Computed values

[r2SCAN meta-GGA] BaNi5Ge2 [Immm]: N_5d(E_F) of Ba in states/(eV·Ba atom) = 0.51, N_3d(E_F) of Ni in states/(eV·Ni atom) = 0.60, N_4s(E_F) of Ge in states/(eV·Ge atom) = 0.028, N_4p(E_F) of Ge in states/(eV·Ge atom) = 0.49
[r2SCAN meta-GGA] Lu2Si2O7 [P43212]: static dielectric constant ε_0 = 9